DFT results

compound; space group; theory; result
face-centered cubic Mo; -; DFT-PBEsol; "conventional cell volume 62.08 Å³; number of atoms in the cell 4"
Ta5Au; Cmmm, orthorhombic; r2SCAN+SOC; conventional cell volume (12 atoms) 212.3 Å³